{"compound": "CoLaAsO6", "space_group": "C2, monoclinic", "method": "r2SCAN+U", "net magnetic moment [μB per formula unit]": 1.00}